Simulation summary

1. orthorhombic La4RuAu3 (#25): PBEsol unit cell volume (Z = 1) 204.5 Å³
2. tetragonal NaSr2YOs4Si4 (#123): r2SCAN cell volume 265.4 Å³, number of formula units Z 1, volume per atom 22.12 Å³
3. demicheleite-(I) (bismuth thioiodide) (#62): PBEsol conventional cell volume 358.7 Å³, number of atoms in the cell 12, volume per atom 29.89 Å³
4. tetragonal HfZrN2 (#123): PBE unit cell volume 47.58 Å³, number of formula units Z 1
5. orthorhombic gadolinium scandium oxide: PBEsol cell volume (Z = 4) 245.9 Å³
6. hexagonal CsLuTe2 (#194): r2SCAN+rVV10 conventional cell volume 298.7 Å³, number of atoms in the cell 8
7. Pt3AgO (P2/m): r2SCAN conventional cell volume (Z = 16) 1166 Å³, volume per atom 14.58 Å³
8. Nb4InC2N (P-6m2): r2SCAN volume of the conventional unit cell 108.3 Å³, number of formula units Z 1, volume per atom 13.54 Å³